Simulation summary

[DFT-r2SCAN] orthorhombic Co8ThLuB2 (space group Cmmm, No. 65): total spin moment = 7.67 μB/formula unit
[optB86b-vdW] AgTe2 (space group P-3m1): total spin moment = 0.00 μB/formula unit